Simulation summary

LaRu4P12 (Im-3) | r2SCANh | cell volume (34 atoms) 523.3 Å³ | volume per atom 15.39 Å³
cubic TaAs (Fm-3m, No. 225) | PBE | unit cell volume (Z = 4) 145.9 Å³
SrMnSiO5 (Pnma) | r2SCAN+U | cell volume (32 atoms) 345.9 Å³
Ni3Cu (P4/mmm) | MS2 | cell volume (4 atoms) 42.13 Å³
trigonal Ti3Se5Te (P3m1, No. 156) | PBE+D3(BJ) | conventional cell volume 191.1 Å³ | number of atoms in the cell 9 | volume per atom 21.23 Å³
trigonal Cr6S (P-31m, No. 162) | HSE06 | cell volume (7 atoms) 82.58 Å³ | volume per atom 11.80 Å³
rhombohedral Al7PAs5Sb (R3m, No. 160) | PET-OMat-S (machine-learned potential) | unit cell volume (hexagonal axes, Z = 3) 1009 Å³
rhombohedral HfZrSnSe6 (R3, No. 146) | HSE06+D3 | unit cell volume (hexagonal axes, Z = 3) 713.5 Å³
tetragonal ZrF3 (P4/ncc, No. 130) | r²SCAN | unit-cell volume 379.8 Å³ | number of formula units Z 8 | volume per atom 11.87 Å³
cubic Co (Fm-3m, No. 225) | revTPSS | unit cell volume (4 atoms) 41.97 Å³ | volume per atom 10.49 Å³
tetragonal CuAu4 (I4/m, No. 87) | r²SCAN | unit-cell volume 165.2 Å³ | number of atoms in the cell 10
hexagonal EuTiCr3As5 (P63/mmc, No. 194) | r²SCAN | unit cell volume 746.0 Å³ | number of atoms in the cell 40
Mg2SiO4 (Fd-3m) | r²SCAN | unit cell volume 522.0 Å³ | number of formula units Z 8
tetragonal HfZrSi2O8 (I-4m2, No. 119) | PBE | unit cell volume 265.7 Å³ | number of atoms in the cell 24 | volume per atom 11.07 Å³
trigonal Sc2AgGa3 (P3m1, No. 156) | HISS | unit cell volume (6 atoms) 110.2 Å³ | volume per atom 18.37 Å³
tetragonal Cd3BeSe4 (I-42m, No. 121) | HSE06 | conventional cell volume 405.9 Å³ | number of formula units Z 2 | volume per atom 25.37 Å³
rhombohedral CdZn3S4 (R3m, No. 160) | r2SCAN+D3(BJ) | unit cell volume (hexagonal axes) 494.8 Å³ | number of atoms in the cell 24 | volume per atom 20.62 Å³
hexagonal In2WN2 (P-6m2, No. 187) | r²SCAN | cell volume 76.80 Å³ | number of atoms in the cell 5
orthorhombic Ca2MnO3 (Immm, No. 71) | r²SCAN | cell volume 152.5 Å³ | number of formula units Z 2 | volume per atom 12.71 Å³
monoclinic VCu2Bi (Pm, No. 6) | r2SCAN+rVV10 | conventional cell volume (Z = 20) 1361 Å³
tetragonal La2MgCBi (P4/mmm, No. 123) | r2SCAN+rVV10 | unit cell volume (Z = 1) 126.0 Å³
Ta4As3P5 (P1) | PET-OMAD-S (machine-learned potential) | unit-cell volume 196.4 Å³ | number of formula units Z 1 | volume per atom 16.37 Å³
gamma-Ge3N4 | r2SCAN, at 300 K with vibrations | unit cell volume (56 atoms) 560.0 Å³
tetragonal Sr2SH2 (I4/mmm, No. 139) | PBEsol | volume of the unit cell (10 atoms) 183.3 Å³